When RhPd₂Al₄ (Cmmm) is calculated with r2SCAN, the rhodium 4d occupation number per atom is 8.5, the EF-referenced center of mass of the occupied Rh 4d partial DOS is -2.91 eV, the palladium 4d occupation number per atom is 9.3, the EF-referenced center of mass of the occupied Pd 4d partial DOS is -4.34 eV, the aluminum 3p occupation number per atom is 2.1 and the EF-referenced center of mass of the occupied Al 3p partial DOS is -3.87 eV. We ran r2SCAN on Y₄Ge₂C (Cmce) and found that its yttrium 4d occupation number per atom is 1.9, its germanium 4s occupation number per atom is 1.4, its EF-referenced center of mass of the occupied Ge 4s partial DOS is -8.09 eV, its germanium 4p occupation number per atom is 3.4, its EF-referenced center of mass of the occupied Ge 4p partial DOS is -1.82 eV and its carbon 2p occupation number per atom is 3.3.